Simulation summary

Crystal  Symmetry  Case  Method  Remark  Result
Ag2Al2Se3S  C2  Ce on Ag's site, in the growth that favours it most  r2SCAN with HSE06 band edges  -  ΔEf(q = +3) with the Fermi energy at the VBM 0.38 eV; ΔEf(q = +2) with the Fermi energy at the VBM -0.18 eV; ΔEf(q = +1) with the Fermi energy at the VBM 1.54 eV; ΔEf(q = 0) with the Fermi energy at the VBM 3.80 eV; ΔEf(q = -1) with the Fermi energy at the VBM 6.73 eV
ZnPtF6  R-3  Dy on Pt's site, in the growth that favours it most  r2SCAN with HSE06 band edges  further charges may be stable  ΔEf(q = 0) with the Fermi energy at the VBM 1.69 eV; ΔEf(q = -1) with the Fermi energy at the VBM 3.13 eV